Simulation summary

With DFT (LDA), we obtain for vulcanite CuTe (Pmmn) a mean magnitude of the group velocity on the Fermi surface of 7.309 10⁵ m/s.

With hybrid DFT (HSE06), we obtain for Sc₂RuNi (#123) (at 5 gigapascals) (remark: doubtful) a mean magnitude of the group velocity on the Fermi surface of 4.945 10⁵ m/s.